DFT results

With MACE-MPA-0 (machine-learned potential), we obtain for Cu2ZnPbTe4 (Aem2) a VRH shear modulus G of 8.31 GPa, a Hill Young's modulus EH of 23.11 GPa, a Poisson's ratio (Voigt–Reuss–Hill average) of 0.391, a longitudinal wave velocity of the polycrystalline aggregate of 2.746 km/s, a shear sound speed (polycrystalline) of 1.164 km/s and a θD from elastic constants of 125.0 K. With PET-OMat-S (machine-learned potential), we obtain for NiPtBi2O8 (P2/m) a VRH shear modulus G of 67.68 GPa, a Hill Young's modulus EH of 174.5 GPa, a Poisson's ratio (Voigt–Reuss–Hill average) of 0.289, a longitudinal wave velocity of the polycrystalline aggregate of 5.128 km/s, a shear sound speed (polycrystalline) of 2.793 km/s and a θD from elastic constants of 397.0 K. Calculations on lithium hexafluorotitanate (Li2TiF6) (P-31m) with PET-MAD-S 1.6+D3(BJ) (machine-learned potential) yield a VRH shear modulus G of 45.91 GPa, a Hill Young's modulus EH of 112.3 GPa, a C11 of 115.4 GPa, a C12 of 33.04 GPa, a C13 of 44.14 GPa and a C33 of 140.4 GPa. Calculations on CoNi3 (R-3m) with EAM (force field) yield a VRH shear modulus G of 31.74 GPa, a Hill Young's modulus EH of 90.00 GPa, a C11 of 262.5 GPa, a C12 of 162.0 GPa, a C13 of 104.1 GPa and a C33 of 385.5 GPa. With WC, we obtain for Ba2PbSrO4 (P4/mmm) a VRH shear modulus G of 43.19 GPa, a Hill Young's modulus EH of 111.2 GPa, a highest Γ-point phonon frequency of the simulation cell of 285.4 cm-1, a Poisson's ratio (Voigt–Reuss–Hill average) of 0.287, a longitudinal wave velocity of the polycrystalline aggregate of 4.582 km/s and a shear sound speed (polycrystalline) of 2.503 km/s. Calculations on MnPb2 (I4/mcm) with r2SCAN (remark: not the ground state; doubtful) yield a VRH shear modulus G of 20.09 GPa, a Hill Young's modulus EH of 52.64 GPa, a C11 of 69.90 GPa, a C12 of 39.70 GPa, a C13 of 30.94 GPa and a C33 of 73.66 GPa. With MACE-MPA-0 (machine-learned potential), we obtain for AgInI4 (I-4) a VRH shear modulus G of 2.55 GPa, a Hill Young's modulus EH of 6.48 GPa, a C11 of 6.68 GPa, a C12 of 2.04 GPa, a C13 of 5.47 GPa and a C33 of 9.75 GPa. Calculations on Rb2NaZnF6 (Fm-3m) with SevenNet-0 (machine-learned potential) yield a VRH shear modulus G of 17.50 GPa, a Hill Young's modulus EH of 45.42 GPa, a C11 of 62.64 GPa, a C12 of 24.86 GPa, a C44 of 16.63 GPa and a Poisson's ratio (Voigt–Reuss–Hill average) of 0.298. With PET-OMAD-S (machine-learned potential), we obtain for Sr2ZnNP (P21/m) a VRH shear modulus G of 33.04 GPa, a Hill Young's modulus EH of 82.73 GPa, a Poisson's ratio (Voigt–Reuss–Hill average) of 0.252, a longitudinal wave velocity of the polycrystalline aggregate of 4.708 km/s, a shear sound speed (polycrystalline) of 2.711 km/s and a θD from elastic constants of 324.4 K. With SevenNet-0 (machine-learned potential), we obtain for Ta4Al23 (P6_3/mmc) a VRH shear modulus G of 27.01 GPa, a Hill Young's modulus EH of 74.05 GPa, a C11 of 133.1 GPa, a C12 of 79.60 GPa, a C13 of 70.46 GPa and a C33 of 151.6 GPa. With GFN1-xTB (tight binding), we obtain for In3P2As (I-4m2) a VRH shear modulus G of 20.86 GPa, a Hill Young's modulus EH of 56.30 GPa, a C11 of 95.57 GPa, a C12 of 38.86 GPa, a C13 of 52.55 GPa and a C33 of 81.50 GPa. With SevenNet-0 (machine-learned potential), we obtain for ZrMo2B4 (Immm) a VRH shear modulus G of 78.42 GPa, a Hill Young's modulus EH of 213.9 GPa, a Poisson's ratio (Voigt–Reuss–Hill average) of 0.364, a longitudinal wave velocity of the polycrystalline aggregate of 6.970 km/s, a shear sound speed (polycrystalline) of 3.227 km/s and a θD from elastic constants of 497.7 K.